DFT results

melt-quenched amorphous Fe-Co-Hf (30 at.% Co and 18 at.% Hf, balance Fe) | DFT-r2SCAN (remark: a learned potential made the glass) | ρ 9.90 g/cc
ZrTiSn [P4/nmm] | DFT-r2SCAN | heat of formation -0.53 eV/atom